DFT results

At the AM05 level, RuSi (ruthenium monosilicide) (Fm-3m, no. 225) shows a unit cell volume of 112.5 Å³, a number of atoms in the cell of 8 and a volume per atom of 14.06 Å³.
At the r²SCAN level, La2Tm3Ru2 (P-1, no. 2) shows a unit cell volume of 373.0 Å³ and a number of formula units Z of 2.
At the PBEsol level, NbIrPb (F-43m) shows a unit cell volume of 243.9 Å³ and a number of formula units Z of 4.
At the r2SCAN+rVV10 level, Cs2HgSnSe4 (P2/c, no. 13) shows a unit cell volume of 578.6 Å³ and a number of formula units Z of 2.